First-principles data

Task: estimate the r2SCAN+rVV10 result for Sr2AgBi2 in C2/m.
Answer: absorption of a small sphere in water (400 to 700 nm) 16 μm²/μm³ and absorption of a small sphere in water (700 to 1350 nm) 5.0 μm²/μm³

Q: What does r²SCAN give for BaAgIn4 in Cmcm?
A: The absorption of a small sphere in water (400 to 700 nm) is 15 μm²/μm³ and the absorption of a small sphere in water (700 to 1350 nm) is 3.1 μm²/μm³.